tetragonal Mn2FePd6Cu (I-4m2); r2SCAN meta-GGA; energy by which the lowest altermagnetic ordering is favored over its best non-AM competitor: 7.3 meV per magnetic atom; avg. altermagnetic splitting ΔE_avg: 0.054 eV; maximal altermagnetic spin-splitting energy: 0.34 eV; current spin polarization P (maximized over direction): 2 %
monoclinic CoCrO(PO4) (C2/c); PBE+U; energy by which the lowest altermagnetic ordering is favored over its best non-AM competitor: 4.4 meV per magnetic atom; avg. altermagnetic splitting ΔE_avg: 0.101 eV; maximal altermagnetic spin-splitting energy: 0.50 eV